Simulation summary

formula	symmetry	functional	remark	result
tetragonal Zr-Ir-Ga compound ZrIr2Ga	P4/mmm	LAK	doubtful	average electron speed at the Fermi level 6.217 10⁵ m/s
rhombohedral PrNiO3	-	HSE	4f levels left out	calculated electronic band gap 0.00 eV